{"formula": "Ta3Ga2C", "sg": "P4132, no. 213", "xc": "r2SCAN", "bulk modulus [GPa]": 220}
{"formula": "Ba3AgPuS6", "sg": "R-3c, no. 167", "xc": "r2SCAN+rVV10", "principal component of the electric field gradient at the sulfur site [×10²¹ V/m²]": 1.99, "η_Q(S)": 0.64, "size of the S NMR quadrupolar coupling C_Q [MHz]": 3.34, "position of the highest-frequency peak in the sulfur NQR spectrum [MHz]": 1.78}